Crystal, Space group, System, Functional, Birefringence Δn (ne − no)
MgZnC, F-43m, 1 + 1 superlattice, DFT-PBEsol, 0.000